DFT results

1. Zn8Rh4Mg (#139): r²SCAN unit-cell volume (Z = 2) 395.2 Å³, volume per atom 15.20 Å³
2. LaTi(BO3)2 (P-1): r2SCAN+U volume of the unit cell 115.2 Å³, number of formula units Z 1
3. CdHgTe2 (P3m1): PET-OMAD-S (machine-learned potential) cell volume (4 atoms) 137.7 Å³, volume per atom 34.44 Å³
4. Zn2Au2Pd (#166): r2SCAN+D3(BJ) cell volume V (hexagonal axes, Z = 3) 227.3 Å³
5. Ga2NiFe5 (#139): r²SCAN unit-cell volume 191.7 Å³, number of atoms in the cell 16, volume per atom 11.98 Å³
6. Ga5P2As3 (R3m): r2SCAN+rVV10 unit cell volume (hexagonal axes) 645.1 Å³, number of formula units Z 3
7. Si2SeCTe5 (#156): r2SCAN+rVV10 unit cell volume 221.1 Å³, number of formula units Z 1
8. Hg7Se5Te2 (#160): Stillinger-Weber (force field) unit cell volume (hexagonal axes, 42 atoms) 1246 Å³